{"formula": "MoFeRuZn", "sg": "F-43m", "xc": "r2SCAN meta-GGA", "real permittivity ε′ at 633 nm": 7.8, "optical dielectric constant (imaginary part, 633 nm)": 29}
{"formula": "YPdAuSn", "sg": "F-43m", "xc": "r2SCAN meta-GGA", "real permittivity ε′ at 633 nm": -13, "optical dielectric constant (imaginary part, 633 nm)": 8.9}
{"formula": "Zr8Co2Zn", "sg": "C2/m", "xc": "r2SCAN meta-GGA", "real permittivity ε′ at 633 nm": 1.5, "optical dielectric constant (imaginary part, 633 nm)": 26}
{"formula": "Ti2CrAu", "sg": "P4/mmm", "xc": "r2SCAN meta-GGA", "real permittivity ε′ at 633 nm": 6.4, "optical dielectric constant (imaginary part, 633 nm)": 21}
{"formula": "Ba3Ag2", "sg": "I4/mmm", "xc": "r2SCAN+rVV10", "real permittivity ε′ at 633 nm": -0.99, "optical dielectric constant (imaginary part, 633 nm)": 6.4}
{"formula": "ZrAl2Si", "sg": "I4/mmm", "xc": "r2SCAN meta-GGA", "real permittivity ε′ at 633 nm": 14, "optical dielectric constant (imaginary part, 633 nm)": 25}
{"formula": "Mn3Ni2", "sg": "P4/mmm", "xc": "r2SCAN meta-GGA", "real permittivity ε′ at 633 nm": -2.2, "optical dielectric constant (imaginary part, 633 nm)": 14}
{"formula": "La2In3Ge3", "sg": "Pmmm", "xc": "r2SCAN meta-GGA", "real permittivity ε′ at 633 nm": -16, "optical dielectric constant (imaginary part, 633 nm)": 20}
{"formula": "Y3N2S", "sg": "P-3m1", "xc": "r2SCAN meta-GGA", "real permittivity ε′ at 633 nm": -0.38, "optical dielectric constant (imaginary part, 633 nm)": 2.1}
{"formula": "La5RhAg4", "sg": "P4/mmm", "xc": "r2SCAN meta-GGA", "real permittivity ε′ at 633 nm": 0.78, "optical dielectric constant (imaginary part, 633 nm)": 13}
{"formula": "ZrMoSb4", "sg": "Cm", "xc": "r2SCAN meta-GGA", "real permittivity ε′ at 633 nm": 14, "optical dielectric constant (imaginary part, 633 nm)": 24}
{"formula": "Zr4RhZn", "sg": "P4/mmm", "xc": "r2SCAN meta-GGA", "real permittivity ε′ at 633 nm": 2.2, "optical dielectric constant (imaginary part, 633 nm)": 31}